Calculated properties

Formula, Symmetry, Method, Remark, Result
AlHf4N3, P63/mmc, PBEsol, -, unit-cell volume (16 atoms) 214.4 Å³
diantimony trisulfide, Pnma, PBE+D3(BJ), -, unit-cell volume 468.0 Å³; number of formula units Z 4; volume per atom 23.40 Å³
KInI3, R-3, r²SCAN, -, unit-cell volume (hexagonal axes) 1343 Å³; number of formula units Z 6
Sn3SiAs4S4, P1, rev-vdW-DF2, -, unit-cell volume 313.3 Å³; number of atoms in the cell 12
Ba4Sr4Ca5, I4/m, r²SCAN, -, unit-cell volume 1408 Å³; number of atoms in the cell 26
rock salt nickelous oxide, -, PBE, not the ground state, unit-cell volume (Z = 4) 74.77 Å³
Cu2Sb-type MnAlGe, P4/nmm, r2SCAN+rVV10, -, unit-cell volume (6 atoms) 88.32 Å³
Al2In2N2PAs, P1, SCAN+rVV10, -, unit-cell volume (8 atoms) 138.8 Å³
Mg2Hg6SeSTe6, Pm, MACE-MPA-0 (machine-learned potential), -, unit-cell volume 546.7 Å³; number of formula units Z 1
Sc6SiGe2Br6, C2/m, rev-vdW-DF2, -, unit-cell volume (30 atoms) 730.4 Å³
NiOs2Ir2, I4/mmm, r²SCAN, -, unit-cell volume 134.6 Å³; number of atoms in the cell 10
Cs3AuGe4, Pmmn, PBEsol, -, unit-cell volume 562.2 Å³; number of formula units Z 2; volume per atom 35.14 Å³
HgCdSBr, Cmmm, r2SCAN0, -, unit-cell volume 885.1 Å³; number of formula units Z 8
InAlCl4, C2/c, r²SCAN, -, unit-cell volume (24 atoms) 703.9 Å³
TaNbAs2P2, P-1, LC-ωPBE, -, unit-cell volume 195.9 Å³; number of formula units Z 2
cubic potassium hexachlorotellurate(IV), -, r2SCAN+rVV10, -, unit-cell volume 1010 Å³; number of atoms in the cell 36